zinc-blende CdTe (F-43m) by GGA-PBEsol → unit-cell volume 273.8 Å³, number of atoms in the cell 8
CuMgZnAlTe₄ (No. 82) by r2SCAN+D4 → cell volume 461.8 Å³, number of atoms in the cell 16
LaScTa2O8 (P2) by GGA-PBEsol → unit cell volume (Z = 1) 151.7 Å³
Sc3In4Si2 (P-62m) by HSE12s → unit-cell volume (Z = 1) 190.3 Å³
MnCo₃ (No. 221) by r2SCAN meta-GGA → conventional cell volume (4 atoms) 46.84 Å³
CsBiFe₂O₅ (No. 13) by PBE+U → unit cell volume (Z = 2) 293.0 Å³, volume per atom 16.28 Å³
indium mononitride (No. 186) by r2SCAN meta-GGA → conventional cell volume 187.3 Å³, number of atoms in the cell 12
Mo₆B₃C (No. 38) by GGA-PBEsol → volume of the unit cell (20 atoms) 221.1 Å³
InAl6P6As (R3m) by revPBE0 → volume of the unit cell (hexagonal axes, 42 atoms) 913.8 Å³
FeIr₃ (No. 221) by MS2 (remark: doubtful: the cell isn't fully relaxed) → cell volume (Z = 1) 52.42 Å³
Sr₃LaCo₂Ta₂O₁₂ (No. 6) by r2SCAN+U → unit cell volume 504.8 Å³, number of atoms in the cell 40
Y₂RhIr (No. 123) by r2SCAN meta-GGA → unit cell volume (Z = 1) 79.68 Å³
TiNb₂Sb (No. 40) by PET-OMat-S (machine-learned potential) → unit cell volume (16 atoms) 295.4 Å³
Mg₂Bi (No. 191) by GGA-PBE → volume of the conventional unit cell (Z = 1) 79.08 Å³
AgSnF6 (P-1) by r2SCAN meta-GGA → volume of the conventional unit cell (Z = 1) 116.1 Å³
AsP₃ (No. 166) by r2SCAN+D3(BJ) → unit cell volume (hexagonal axes, Z = 6) 422.3 Å³
RbAsH₂ (No. 44) by r2SCAN meta-GGA → volume of the unit cell (Z = 2) 196.2 Å³, volume per atom 24.52 Å³
ordered SrHf₀.₅Ti₀.₅O₃ (No. 123) by DFT-LDA → cell volume V (10 atoms) 125.2 Å³
CaBiSbO6 (P312) by r2SCAN meta-GGA → cell volume 127.0 Å³, number of atoms in the cell 9
Co6Al5Ge (Cmmm) by MACE-MPA-0 (machine-learned potential) → unit cell volume (24 atoms) 278.0 Å³
Os₂BC₃ (No. 42) by GGA-PBEsol → volume of the conventional unit cell (Z = 8) 461.1 Å³
La₂SbSe (No. 123) by r2SCAN+rVV10 → unit cell volume 126.4 Å³, number of atoms in the cell 4, volume per atom 31.60 Å³
TaMo₃Se₆Te₂ (No. 8) by rev-vdW-DF2 → unit cell volume (Z = 2) 530.8 Å³
Ba₂Zr₇O₁₆ (No. 148) by r2SCAN meta-GGA → unit-cell volume (hexagonal axes) 988.5 Å³, number of formula units Z 3
SnSSe (No. 186) by MACE-MPA-0+D3(BJ) (machine-learned potential) → conventional cell volume (6 atoms) 144.2 Å³, volume per atom 24.03 Å³
Al₄P₂AsSb (No. 25) by HISS → unit cell volume 182.7 Å³, number of formula units Z 1, volume per atom 22.84 Å³
LiC (No. 225) by MACE-MPA-0 (machine-learned potential) → volume of the unit cell 74.63 Å³, number of formula units Z 4
B2 ruthenium monoaluminide (No. 221) by GGA-PBEsol → cell volume V 26.36 Å³, number of atoms in the cell 2
MgLaYAl (No. 215) by MACE-MPA-0 (machine-learned potential) → volume of the unit cell (Z = 4) 434.9 Å³
K₃Cu₃Th₂S₇ (No. 63) by RPBE → cell volume V 1532 Å³, number of atoms in the cell 60
WMoS₆ (No. 123) by DFT-LDA → unit cell volume 196.5 Å³, number of formula units Z 1, volume per atom 24.56 Å³
iodine(I) chloride (No. 14) by LAK → unit cell volume 570.6 Å³, number of atoms in the cell 16, volume per atom 35.66 Å³